{"compound": "cubic cadmium fluoride (110)/tetragonal copper gallium diselenide (110) stack", "method": "r²SCAN+rVV10 with HSE06 band edges", "valence offset (film less substrate) [eV]": -4.06, "conduction offset (film less substrate) [eV]": -0.202}
{"compound": "Ga3Al3As2Sb4", "space_group": "P3m1, trigonal", "method": "PET-OMat-S+D3(BJ) (machine-learned potential)", "remark": "without LO-TO splitting", "top optical phonon [cm⁻¹]": 359}